Calculated properties

At the r²SCAN+rVV10 with HSE06 band edges level, monoclinic tantalum oxynitride (100) contacted by hexagonal dysprosium (10-10) (remark: this method failed a lab check: a barrier's change between two metals on one substrate; 4f levels left out) shows an electron barrier of 0.566 eV and a hole barrier of 2.51 eV. According to r²SCAN+rVV10 with HSE06 band edges, α-GaGeTe (0001) contacted by bcc tantalum (111) (remark: this method failed a lab check: a barrier's change between two metals on one substrate) has an electron barrier of 0.81 eV and a hole barrier of 0.00 eV. According to r²SCAN with HSE06 band edges, an Er2Pt/diamond (111) Schottky contact (remark: this method failed its lab check; 4f levels left out) has an electron barrier of 3.94 eV and a hole barrier of 1.35 eV. According to r²SCAN with hybrid band edges, amorphous Sn0.8La0.2O1.9 on 4H-SiC (remark: a learned potential made the glass; this method failed a lab check: barrier for electrons) has an electron barrier of -1.495 eV.